DFT results

r2SCAN run on Nb₃W₂Mo₄ (P3̄m1) finished: total spin moment = 0.00 μB/formula unit
r2SCAN run on LaSc₅Mg₄ (P4/mmm) finished: total spin moment = 0.00 μB/formula unit
r²SCAN+rVV10 run on HfMo2O8 (P-31c) finished: total spin moment = 0.00 μB/formula unit
r2SCAN run on Pd₉Si₂ (Pnma) finished: total spin moment = 0.00 μB/formula unit
PBE run on BaCdPb (Pnma) finished: total spin moment = 0.00 μB/formula unit
PBEsol run on Mn6SnBi (P-6m2) (remark: another spin order may be lower) finished: total spin moment = 10.45 μB/formula unit
HSE06 run on Mg₄CuO₅ (I4/mmm) finished: total spin moment = 1.0 μB/formula unit
r2SCAN run on Hf3Fe2Cu (P4/mmm) finished: total spin moment = 0.00 μB/formula unit